Computed values

Crystal  Space group  Theory  W 5d partial density of states at the Fermi level per eV per W atom  Co 3d partial density of states at the Fermi level per eV per Co atom  C 2p partial density of states at the Fermi level per eV per C atom
W3Co3C  Fd-3m  r2SCAN meta-GGA  0.68  0.91  0.18